First-principles data

Calculations on SiGeS₂Se₂ (#74) with HSE06+D3(BJ) yield a cell volume of 576.2 Å³ and a number of formula units Z of 4.

Calculations on AuCl (P3221) with r²SCAN+D4 yield a cell volume (6 atoms) of 160.1 Å³.

With GGA-PBEsol, we obtain for Ga₄BPAs₄ (#44) a cell volume (20 atoms) of 403.1 Å³ and a volume per atom of 20.16 Å³.

Calculations on HgScAlSe₂Te₂ (#5) with HSE yield a cell volume (Z = 2) of 441.7 Å³.

Calculations on V2IrCu (P4/mmm) with GGA-PBEsol yield a cell volume (4 atoms) of 51.94 Å³.

Calculations on CuS2O5 (C2/c) with r²SCAN+rVV10 yield a cell volume (32 atoms) of 430.4 Å³.

With r²SCAN, we obtain for Cs2K(CO3)2 (C2/m) a cell volume of 399.3 Å³, a number of formula units Z of 2 and a volume per atom of 18.15 Å³.

With MACE-MPA-0 (machine-learned potential), we obtain for La₅Cu₄Zn (#123) a cell volume (10 atoms) of 249.3 Å³.

With GGA-PBEsol, we obtain for HfZr₂SnO₈ (#111) a cell volume (Z = 1) of 132.3 Å³.

With r²SCAN+D4, we obtain for (NS₂F₂)(BF₄) (#44) a cell volume (20 atoms) of 303.2 Å³.

With GGA-PBEsol, we obtain for MgCd₂ZnO₄ (#156) a cell volume of 111.1 Å³, a number of formula units Z of 1 and a volume per atom of 13.89 Å³.

With r²SCAN, we obtain for GdRh₄B (#191) a cell volume of 181.2 Å³ and a number of atoms in the cell of 12.